| formula | space group | theory | result |
|---|---|---|---|
| Al1 Mg2 Na1 S3 Se1 | Cm, #8 | hybrid DFT (HSE06) | unit cell volume (16 atoms) 376.8 Å³ |
| B14 Fe1 Y4 | P4/mnc, #128 | DFT (r2SCAN) | unit cell volume (38 atoms) 392.5 Å³; volume per atom 10.33 Å³ |
| lithia (Li2O) | Pn-3m, #224 | SevenNet-0 (machine-learned potential) | unit cell volume (6 atoms) 75.38 Å³; volume per atom 12.56 Å³ |
| face-centered cubic platinum | - | EAM (force field) | unit cell volume (4 atoms) 60.24 Å³ |
| silver pyrosilicate (Ag6Si2O7) | P2/c, #13 | DFT (PBEsol) | unit cell volume 392.6 Å³; number of formula units Z 2 |
| Ba1 Ga3 Mg1 | I-4m2, #119 | AM05 | unit cell volume 231.1 Å³; number of atoms in the cell 10 |
| Al3 Cu1 La2 | P6_3/mmc, #194 | DFT (r2SCAN) | unit cell volume 255.7 Å³; number of formula units Z 2; volume per atom 21.31 Å³ |
| MgZnO2 | P3m1 | DFT (PBEsol) | unit cell volume 47.42 Å³; number of formula units Z 1 |
| cadmium diarsenide (CdAs2) | I4_122, #98 | PET-OMat-S (machine-learned potential) | unit cell volume 319.7 Å³; number of formula units Z 4 |
| La6 N4 O1 S1 | C2/m, #12 | hybrid DFT (HSE06) | unit cell volume 462.9 Å³; number of formula units Z 2 |
| B2 Tc3 Y1 | P6/mmm, #191 | DFT (r2SCAN) | unit cell volume (Z = 1) 82.56 Å³; volume per atom 13.76 Å³ |
| NiCu4 | I4/mmm | EAM (force field) | unit cell volume (10 atoms) 117.2 Å³; volume per atom 11.72 Å³ |
| diamond-cubic germanium | - | DFT (PBEsol) | unit cell volume 182.6 Å³; number of atoms in the cell 8 |
| Ba1 Ca1 La1 | P4/nmm, #129 | r²SCAN+SOC | unit cell volume 287.5 Å³; number of atoms in the cell 6 |
| C4 N4 Te1 | P2_12_12_1, #19 | r²SCAN+rVV10 | unit cell volume 567.4 Å³; number of formula units Z 4; volume per atom 15.76 Å³ |
| Al3 Mo1 Zr2 | Cmcm, #63 | DFT (r2SCAN) | unit cell volume 858.7 Å³; number of formula units Z 8 |
| Ca2SbBr | P4/mmm | DFT (r2SCAN) | unit cell volume 123.8 Å³; number of formula units Z 1 |
| Ca(AsF6)2 | P-4m2 | HSE06+D3 | unit cell volume 215.4 Å³; number of atoms in the cell 15; volume per atom 14.36 Å³ |
| hexagonal rubidium antimonide | - | DFT (PBEsol) | unit cell volume (Z = 2) 381.1 Å³ |
| IrPt2Pd | P4/mmm | DFT (PBEsol) | unit cell volume (4 atoms) 58.64 Å³ |
| Ba2SrCaSe3S | Pm | DFT (PBEsol) | unit cell volume (8 atoms) 242.8 Å³ |
| ordered In0.75Ga0.25P0.75Sb0.25 | Cm, #8 | PET-OMAD-S (machine-learned potential) | unit cell volume 415.7 Å³; number of atoms in the cell 16 |
| potassium nonahydridorhenate(VII) (K2ReH9) | P-62m, #189 | PBE0 | unit cell volume 440.3 Å³; number of formula units Z 3 |
| CsAuO | Cmcm | r²SCAN+rVV10 | unit cell volume (12 atoms) 349.2 Å³ |
| C1 Ge2 Si9 | P3m1, #156 | DFT (PBEsol) | unit cell volume 227.5 Å³; number of formula units Z 1 |
| bismuth(III) selenide (Bi2Se3) | P2_1/m, #11 | PET-MAD-S 1.6 (machine-learned potential) | unit cell volume 320.2 Å³; number of formula units Z 2; volume per atom 32.02 Å³ |
| Ag1 Ca1 La1 Zn1 | P4mm, #99 | BEEF-vdW | unit cell volume (Z = 1) 108.5 Å³ |
| Al1 Ga1 In1 N3 | P6_3mc, #186 | PET-MAD-S 1.6 (machine-learned potential) | unit cell volume (Z = 2) 148.5 Å³; volume per atom 12.38 Å³ |
| S4 V1 W2 | C2/m, #12 | r²SCAN+D3(BJ) | unit cell volume (Z = 2) 226.8 Å³ |
| AgIn5Sb | I4mm | DFT (r2SCAN) | unit cell volume (Z = 2) 350.7 Å³ |
| ordered In0.5Al0.5P0.5Sb0.5 | Pmm2, #25 | DFT (r2SCAN) | unit cell volume 109.0 Å³; number of atoms in the cell 4; volume per atom 27.26 Å³ |
| TlPS3 | Immm | PET-OMAD-S (machine-learned potential) | unit cell volume (Z = 4) 475.0 Å³ |